Crystal & Space group & Case & Method & Result \\
\hline
Ba₃Si₃ON₅Cl & Cc & - & r2SCAN & EFG tensor eigenvalue Vzz for O 8.15 ×10²¹ V/m²; (Vxx − Vyy)/Vzz at the O site 0.05; magnitude of the O quadrupole coupling constant 5.05 MHz; frequency of the uppermost O NQR line 1.51 MHz; EFG tensor eigenvalue Vzz for Cl -6.53 ×10²¹ V/m²; (Vxx − Vyy)/Vzz at the Cl site 0.45 \\
barium digermanate & Cmce & hydrogen interstitial defect (Hᵢ) & DD-RSH-CAM & charge-state transition level (-1/+1) referenced to the VBM 5.11 eV; charge-state transition level (-1/+1) under the CBM 0.40 eV \\
Tb₂Ni₂Al & Immm & - & r2SCAN & superconducting gap Δ neglecting 4f magnetic moments 0.025 meV; λL (no 4f moments) 59 nm; superconducting coherence length without 4f magnetic moments 2700 nm; electronic specific heat coefficient γ including electron-phonon enhancement 9.1 mJ/(K² mol of formula units); D(EF) including both spins 0.56 per eV per atom; ħω_p 3.9 eV \\
NaZr₂BiTe₂ & R3̄m & at 3 GPa & HSE06 & theoretical VBM–CBM gap 0.0 eV \\
Rb₂NaAl₃F₁₂ & P2₁/m & - & r2SCAN & vibrational contribution to the free energy at 50 K 58 meV per atom; vibrational contribution to the free energy at 100 K 56 meV per atom; vibrational contribution to the free energy at 200 K 43 meV per atom; vibrational contribution to the free energy at 298 K 23 meV per atom; vibrational contribution to the free energy at 600 K -76 meV per atom; vibrational contribution to the free energy at 1000 K -265 meV per atom \\
orthorhombic magnesium silicon nitride & Pna2₁ & self-trapped hole (STH) & r2SCAN & E_trap 0.12 eV; level position above the VBM 0.74 eV; strain energy of the distorted lattice 0.62 eV; hopping activation energy Ea 0.05 eV \\
RbAgNpCl6 & P-31c & - & r²SCAN+U & volume 34 A^3/atom \\
rubidium metatitanate & Cmce & - & r2SCAN & mean Bader charge on rubidium atoms 0.85 e; mean Bader charge on titanium atoms 2.17 e; mean Bader charge on oxygen atoms -1.29 e \\
MnCoB & Pnma & - & r2SCAN & volume 10 A^3/atom \\
LiIn₄Cl₅ & I4/m & - & r²SCAN+rVV10 & distance to the convex hull 31 meV per atom; E_coh per atom 3.08 eV per atom; volumetric mass density 4.09 g/cc \\
3C-SiC & F-43m & B on C's site next to B on Si's site & HSE06 & pairing energy (energy cost of separating the pair) for EF at the VBM 1.63 eV; pairing energy (energy cost of separating the pair) for EF at midgap 0.60 eV; pairing energy (energy cost of separating the pair) for EF at the CBM -0.53 eV; pairing energy (energy cost of separating the pair) for neutral defects 1.76 eV \\
HfSiC₂ & P6₃mc & boron atom occupying a silicon lattice site (B_Si) (site 2 of 2), site fraction 1/12 & HSE12 & theoretical width of the largest electronic gap close to EF 1.561 eV; theoretical gap between the highest occupied and lowest unoccupied levels 1.561 eV; net spin magnetic moment per cell 1 μ_B; highest spin magnetic moment among all atomic sites 0.331 μ_B \\